{"formula": "K2Zn", "sg": "Pnma", "xc": "r2SCAN+rVV10", "width of the photon-energy interval showing hyperbolic behaviour [eV]": 0.23, "metric chroma (C*)": 12, "lightness in CIE L*a*b* colour space": 85, "colour coordinate a*": -4, "b*": 11, "minimum plasma energy over polarizations [eV]": 2.01}